Computed values

HSEsol run on ZnLi3 (Pm-3m) finished: lowest zone-center optical phonon frequency (negative if imaginary) = 182.2 cm-1
r2SCAN run on La₂CuIn₃ (Pmm2) finished: resistivity–mean free path product along the worst axis = 41.4 ×10⁻¹⁶ Ω m², degree of transport spin polarisation = -10 %
r2SCAN+SOC run on Ag₂GeP₂ (I-42d), n-type carriers (remark: The undoped crystal's own electrons and holes change the coefficient by 10 μV/K or more up to 10¹⁹ per cm³ at 300 K, up to 10¹⁹ at 600 K and up to 10²⁰ at 900 K, and the second set's often at heavier doping and lower temperature too. Those values hang on the overlap, and on giving electrons and holes the same relaxation time. r2SCAN can close a real gap. HSE06 gives these bands a gap of 0.19 eV) finished: (PF/τ)_max (300 K) = 2.2 ×10¹⁰ W/(m K² s), (PF/τ)_max (600 K) = 5.9 ×10¹⁰ W/(m K² s), (PF/τ)_max (900 K) = 15 ×10¹⁰ W/(m K² s)
r2SCAN+rVV10 run on ZnRu(NH₃)₄(NO)(OH)Cl₄ (Cmc2₁) finished: electron effective mass for density of states calculations = 35 m0, effective density of states for electrons at T = 300 K = 5.2e+21 per cm³, splitting between the lowest and second-lowest conduction bands = 0.00 eV, valence-band hole effective mass = 44 m0, m*_DOS,h = 15 m0, Nv at 300 K = 1.4e+21 per cm³
r2SCAN with HSE06's shift run on glassy Si₀.₅₂Mg₀.₄₈O₁.₅₂ (remark: a learned potential made the glass) finished: calculated optical band gap Eg from the Tauc plot = 5.829 eV, index of refraction (n) for 633 nm light = 1.584
PBEsol run on (001) Cs₂PdH₂ surface (Pnnm), slab thickness = 8.1 Å finished: surface electron affinity χ = 1.38 eV
r2SCAN run on DyRu₂SiC (Cmcm) finished: formation energy = -0.71 eV atom⁻¹
HSE06 run on glassy As₂₅Se₆₅.₂Te₉.₈ (remark: a learned potential made the glass) finished: calculated Eg excluding tail states = 1.951 eV
G0W0 from r2SCAN run on InSiPS (P63mc), start: r²SCAN, carriers: electrons finished: electron effective mass m* from single-shot GW along the axis of smallest mass = 0.29 m0, maximum eigenvalue of the G0W0 electron effective mass tensor = 1.74 m0, assured electron density-of-states effective mass (G0W0) = 2.65 m0, G₀W₀ conduction-band complexity factor = 16.8, assured electron complexity factor (G0W0) = 16.8
r2SCAN+rVV10 run on Y₆PdBr₁₀ (P-1) finished: average on-site harmonic force constant for yttrium = 121 N/m, average on-site harmonic force constant for palladium = 207 N/m, average on-site harmonic force constant for bromine = 54 N/m
r2SCAN+rVV10 run on AlGeSe (R-3m) finished: shear modulus G = 23 GPa, E-modulus = 57 GPa
r2SCAN+rVV10 run on C₃H₁₀BF₄N (P2₁/m) finished: shear modulus G = 8.5 GPa, E-modulus = 21.7 GPa, Poisson's ratio (μ) = 0.28, mass per unit volume = 1.56 g cm⁻³, modulus of hydrostatic compression = 16.4 GPa, elastic anisotropy (universal index) = 0.51